r²SCAN+rVV10 run on In₅S₄ (indium sulfide) (Pa3̄) finished: energy above the hull (EAH) = 94 meV per atom, cohesive energy per atom = 3.37 eV/atom, ρ = 4.85 g cm⁻³
r²SCAN+U run on SrCrF₄ (strontium chromium fluoride) (I4/mcm) finished: energy above the hull (EAH) = 0.0 meV per atom, ρ = 4.07 g cm⁻³ [experimental value: SrCrF4 (I-4c2): density 4.11 g/cm³ (direct density measurement)]
r²SCAN+rVV10 run on TlAgScBr6 (C2) finished: energy above the hull (EAH) = 63 meV per atom, cohesive energy per atom = 3.21 eV/atom, ρ = 4.83 g cm⁻³, SOC-corrected formation energy = -1.124 eV/atom
r²SCAN+rVV10 run on EuKPS₄ (P2₁/m) finished: energy above the hull (EAH) = 0.0 meV per atom, cohesive energy per atom = 4.10 eV/atom, ρ = 3.34 g cm⁻³